Computed values

When Na3Tl5 in No. 139 is calculated with r²SCAN, the states at Fermi level with spin-orbit coupling is 0.41 per eV per atom. We ran r²SCAN on FeGa2NiPt2Ti2 in No. 115 and found that its field gradient Vzz (Ni) is 0.07 ×10²¹ V/m², its field gradient's asymmetry (Ni) is 0.00, its quadrupole coupling size (Ni) is 0.273 MHz, its highest NQR line (Ni) is 0.136 MHz, its field gradient Vzz (Ga) is -0.76 ×10²¹ V/m² and its field gradient's asymmetry (Ga) is 0.67. When Cl8LiNa4V in No. 65 is calculated with r²SCAN+U shifted to the HSE06 gap, the refractive index at 589 nm (along a) is 1.67, the refractive index at 589 nm (along b) is 1.62 and the refractive index at 589 nm (along c) is 1.69. We ran r²SCAN+U on the Ni4O5Zn(31-2) surface in No. 12 (Ni4O5Zn-terminated, with Ni4O5Zn beneath) and found that its empty surface states below conduction bottom is 0.32 eV and its tensile surface stress averaged over directions is 3.7 N/m. When AlAs3In2 in No. 119 is calculated with the RPA on the bulk modulus (on r²SCAN's orbitals), the bulk modulus by the RPA is 64.5 GPa. When BiFrO8S2 in No. 148 is calculated with r²SCAN, the electron density of states mass is 0.90 m_e, the effective density of conduction states at 300 K is 2.2e+19 per cm³, the distance to the next conduction band is 0.26 eV, the hole mass is 10 m_e, the hole density of states mass is 16 m_e and the effective density of valence states at 300 K is 1.6e+21 per cm³. When Ag6AlMg8 in No. 148 is calculated with r²SCAN, the mean Bader charge (Mg) is 1.46 e, the mean Bader charge (Ag) is -2.11 e and the mean Bader charge (Al) is 0.96 e. When F5RbS in No. 62 is calculated with r²SCAN, the electrons per atom (filled shells, Rb 4p) is 6.0, the band centre from the valence band top (filled shells, Rb 4p) is -8.09 eV, the electrons per atom (filled shells, S 3p) is 1.8, the band centre from the valence band top (filled shells, S 3p) is -6.24 eV, the electrons per atom (filled shells, F 2p) is 5.4 and the band centre from the valence band top (filled shells, F 2p) is -3.68 eV. When B2NbNi in No. 62 is calculated with r²SCAN, the states at the Fermi level per eV per atom of its element (Nb 4d) is 0.34, the states at the Fermi level per eV per atom of its element (Ni 3d) is 0.40 and the states at the Fermi level per eV per atom of its element (B 2p) is 0.088. When n-type carriers in Al2CaO6Ti in No. 15 is calculated with r²SCAN+SOC (remark: The electrons are so heavy that they may hop rather than move in bands, which the calculation assumes), the Seebeck coefficient at 900 K (doping 1e+18 per cm³) is -842 μV/K, the Seebeck coefficient at 900 K (doping 1e+19 per cm³) is -644 μV/K, the Seebeck coefficient at 900 K (doping 1e+20 per cm³) is -445 μV/K and the Seebeck coefficient at 900 K (doping 1e+21 per cm³) is -244 μV/K. We ran r²SCAN+U on MnO3Sc in No. 14 and found that its hole mass (at 2° from a) is 2.0 m_e, its hole mass (along b) is 20 m_e and its hole mass (at 2° from the normal to the ab plane) is 43 m_e. We ran r²SCAN on Nb4RhPt3 in C2/m and found that its states at the Fermi level is 0.58 per eV per atom.